Simulation summary

* rhombohedral Rb6TeO6 (R-3, #148): r2SCAN hole mass (in the ab plane) 8.3 m_e, hole mass (along c) 15 m_e